{"formula": "AsS2", "sg": "P2_1", "xc": "r2SCAN+rVV10", "distance to the next valence band [eV]": 0.16}
{"formula": "potassium yttrium double sulfate", "sg": "R-3", "xc": "DFT-r2SCAN", "distance to the next valence band [eV]": 0.00}